## intermetallic Sr2PdCu (space group P21/m)
r2SCAN results
plasma energy in r2SCAN: 3.84 eV
resistivity at 300 K of a square wire 8 nm wide in r2SCAN: 19.0 μΩ cm
phonon-limited resistivity at 77 K by Ziman's formula: 2.80 μΩ cm
Drude lifetime of the electrons at 300 K in r2SCAN: 24.7 fs
rise of the phonon-limited resistivity with temperature at 300 K in r2SCAN: 0.344 % per K
ratio of the highest to the lowest resistivity by direction in r2SCAN: 2.75

## YRuCu (space group Imma)
r2SCAN results
plasma energy in r2SCAN: 4.27 eV
resistivity at 300 K of a square wire 8 nm wide in r2SCAN: 22.0 μΩ cm
phonon-limited resistivity at 77 K by Ziman's formula in r2SCAN: 4.29 μΩ cm
Drude lifetime of the electrons at 300 K in r2SCAN: 10.7 fs
rise of the phonon-limited resistivity with temperature at 300 K: 0.356 % per K
ratio of the highest to the lowest resistivity by direction in r2SCAN: 2.32